{"formula": "rhombohedral Au2SiBi", "sg": "R-3m, #166", "xc": "r²SCAN", "Au 5d orbital occupancy per atom": 9.6, "centre of gravity of the occupied Au 5d states with respect to the Fermi energy [eV]": -5.21, "Si 3p orbital occupancy per atom": 2.9, "centre of gravity of the occupied Si 3p states with respect to the Fermi energy [eV]": -4.09, "Bi 6s orbital occupancy per atom": 1.9, "centre of gravity of the occupied Bi 6s states with respect to the Fermi energy [eV]": -11.03}